| Formula | Space group | Functional | Result |
|---|---|---|---|
| layered hexagonal ScN | - | DFT-r2SCAN | unit cell volume 53.56 Å³; number of formula units Z 2 |
| trigonal S2 Te2 W1 Zr1 | No. 156 | DFT (LDA) | volume of the conventional unit cell (6 atoms) 134.0 Å³ |
| trigonal Ag2 Li1 Rb1 Te2 | No. 164 | DFT-HSE06 | unit-cell volume (6 atoms) 170.0 Å³ |
| Ba4P2S | Cmce | DFT-PBEsol | cell volume V 1025 Å³; number of atoms in the cell 28; volume per atom 36.62 Å³ |
| hexagonal Al4 Pd6 Sr1 | No. 187 | DFT-r2SCAN | conventional cell volume 182.5 Å³; number of atoms in the cell 11; volume per atom 16.59 Å³ |
| Y2O2Te | P-3m1 | DFT-r2SCAN | cell volume V (Z = 1) 95.05 Å³ |
| monoclinic Cd4 O7 Rb4 Sr1 | No. 15 | DFT-r2SCAN | volume of the unit cell 1241 Å³; number of formula units Z 4 |
| HfZrSeO5 | Pm | rev-vdW-DF2 | volume of the unit cell (Z = 1) 107.4 Å³; volume per atom 13.43 Å³ |
| tetragonal C1 Mo1 Ti1 | No. 109 | DFT-PBE | cell volume (12 atoms) 155.8 Å³; volume per atom 12.98 Å³ |
| tetragonal O6 Ru1 Sn1 Sr2 | No. 87 | DFT-PBEsol | cell volume V 253.4 Å³; number of atoms in the cell 20 |
| Cr2O4(IO3) | P1 | r2SCAN+rVV10 | unit cell volume 273.0 Å³; number of atoms in the cell 20 |
| trigonal Ca1 F6 Mg2 | No. 162 | DFT-r2SCAN | unit cell volume 112.2 Å³; number of atoms in the cell 9 |
| tetragonal Ir1 Ti5 | No. 123 | PET-OMAD-S (machine-learned potential) | unit cell volume (Z = 1) 94.93 Å³ |
| B2 ScAg | No. 221 | revPBE+D3 | cell volume V (Z = 1) 38.04 Å³ |
| cubic Ag1 Au3 Bi4 Sr4 | No. 215 | DFT-r2SCAN | volume of the conventional unit cell (Z = 1) 364.5 Å³; volume per atom 30.38 Å³ |
| monoclinic Hf1 O4 Sn1 | No. 13 | DFT-PBE | cell volume (12 atoms) 171.7 Å³ |
| triclinic Al3 Ba3 N5 | No. 2 | DFT-r2SCAN | volume of the unit cell 356.6 Å³; number of formula units Z 2 |
| tetragonal Br2 Cs1 K1 | No. 123 | PBE+D3 | conventional cell volume 151.6 Å³; number of formula units Z 1 |
| rhombohedral Ba1 Ni1 Sn2 | No. 166 | DFT-r2SCAN | conventional cell volume (hexagonal axes, Z = 3) 325.7 Å³; volume per atom 27.14 Å³ |
| trigonal Cd1 Cr1 F6 In1 | No. 149 | MS-PBEl | unit-cell volume 165.0 Å³; number of formula units Z 1 |
| Al2Ir | P4/mmm | DFT-r2SCAN | conventional cell volume (Z = 1) 50.77 Å³ |
| zinc-blende PbTe | - | TM | unit cell volume 378.0 Å³; number of formula units Z 4; volume per atom 47.25 Å³ |
| C15 ZrCr₂ | No. 227 | r2SCAN+rVV10 | volume of the conventional unit cell 356.5 Å³; number of formula units Z 8 |
| tetragonal B1 Cu1 Ga1 Na1 O4 | No. 82 | DFT-HSE06 | cell volume 162.2 Å³; number of formula units Z 2 |
| orthorhombic In1 Te1 | No. 71 | PET-OMAD-S (machine-learned potential) | cell volume 231.8 Å³; number of formula units Z 4; volume per atom 28.97 Å³ |
| orthorhombic Eu2 Ge3 Li1 | No. 58 | DFT-r2SCAN | volume of the conventional unit cell 562.8 Å³; number of formula units Z 4 |
| monoclinic C₁₀H₈As₃O₆Nb | No. 5 | r2SCAN+D3(BJ) | unit cell volume (56 atoms) 758.1 Å³ |
| MoTaW4 | Cmmm | PET-OMAD-S (machine-learned potential) | unit-cell volume (12 atoms) 191.1 Å³; volume per atom 15.92 Å³ |
| orthorhombic Au1 H1 Se1 | No. 39 | r2SCAN+D3(BJ) | cell volume V (12 atoms) 239.8 Å³ |
| tetragonal Al3 Ge3 Nb2 Ni4 | No. 139 | DFT-HSE06 | volume of the unit cell (24 atoms) 320.5 Å³ |
| rhombohedral Al5 As4 Sb1 | No. 160 | DFT-r2SCAN | cell volume (hexagonal axes) 723.8 Å³; number of formula units Z 3 |
| monoclinic F3 H3 N1 P1 | No. 8 | r2SCAN+D4 | unit cell volume (16 atoms) 204.8 Å³ |